First-principles data

rubidium tellurite (Rb2TeO3) (P2_1/c) was studied in r2SCAN meta-GGA, where its mass density equals 4.29 g/cm³, its E_compound − E_competing phases equals 8 meV per atom and its cohesive energy of the solid equals 3.65 eV per atom.

Within PBEsol with the coupling to phonons, Lu2Rh3Ge (lutetium rhodium germanide) (R-3m) is found to have an electronic specific heat coefficient γ of 14.13 mJ/(mol K²).

Within r2SCAN meta-GGA, Ti2ReB2 (titanium rhenium boride) (P4/mbm) is found to have a mass density of 9.07 g/cm³, an E_compound − E_competing phases of -64 meV per atom, a cohesive energy of the solid of 6.76 eV per atom and a D(EF) of 0.21 per eV per atom.

wurtzite aluminum phosphide (at 0.5 GPa) was studied in r2SCAN+D3(BJ), where its static relative permittivity equals 9.5. In experiments on AlP (zincblende, F-43m) at ambient pressure, the static permittivity is 9.8.